First-principles data

With r²SCAN+U, we obtain for tetragonal Rb₂NaVOF₅ (I4mm, no. 107) an electron mass m* in the basal (ab) plane of 17 m_e and an electron effective mass along c of 19 m_e. With r²SCAN+SOC, we obtain for electrons as charge carriers in monoclinic Cu₂HgGeSe₃S (Cm, no. 8) (remark: The undoped crystal's own electrons and holes change the coefficient by 10 μV/K or more up to 10¹⁸ per cm³ at 300 K, up to 10¹⁹ at 600 K and up to 10¹⁹ at 900 K, and the second set's often at heavier doping and lower temperature too. Those values hang on the gap, and on giving electrons and holes the same relaxation time. r2SCAN usually makes a gap too narrow. HSE06 gives these bands a gap of 0.58 eV) a (S²σ/τ)_max at room temperature of 3.5 ×10¹⁰ W/(m K² s), a (S²σ/τ)_max at T = 600 K of 12 ×10¹⁰ W/(m K² s) and a (S²σ/τ)_max at T = 900 K of 23 ×10¹⁰ W/(m K² s). Calculations on orthorhombic LiPtInO₄ (Imma, no. 74) with r²SCAN yield an electron density-of-states effective mass of 0.65 m_e, an effective density of states at the conduction band edge at room temperature of 1.3e+19 per cm³, an energy offset of the second conduction band from the first of 0.67 eV, a valence-band hole effective mass of 2.0 m_e, a mh* (DOS) of 2.4 m_e and a VB effective density of states at room temperature of 9.1e+19 per cm³. With r²SCAN+SOC, we obtain for Cd4OS3 (Pmn21) (remark: The undoped crystal's own electrons and holes change the coefficient by 10 μV/K or more up to 10¹⁸ per cm³ at 900 K, and the second set's often at heavier doping and lower temperature too. Those values hang on the gap, and on giving electrons and holes the same relaxation time. r2SCAN usually makes a gap too narrow. HSE06 gives these bands a gap of 1.77 eV) an undoped a-axis Seebeck coefficient at 600 K of -683 uV/K, an undoped a-axis Seebeck coefficient at 900 K of -470 uV/K, an intrinsic Seebeck coefficient along the b axis at 600 K of -810 uV/K, an intrinsic Seebeck coefficient along the b axis at 900 K of -534 uV/K, a Sc (undoped, 600 K) of -846 uV/K and a Sc (undoped, 900 K) of -553 uV/K. With r²SCAN, we obtain for TiCoRuAl (F-43m) a density of 7.53 g cm⁻³, an energy above the convex hull of competing phases of -24 meV per atom and a cohesive energy per atom of 5.57 eV per atom. Calculations on tetragonal CaFeCoC₂ (I4̄m2, no. 119) with r²SCAN yield a K0 of 144 GPa. Calculations on Li4GeIrO6 (C2) with r²SCAN yield an effective mass of electrons along the crystallographic b axis of 7.4 m_e and an effective electron mass in the a direction of 18 m_e. With HSE06, we obtain for SrCoN3 (Cmcm) a theoretical bandgap of 0.00 eV.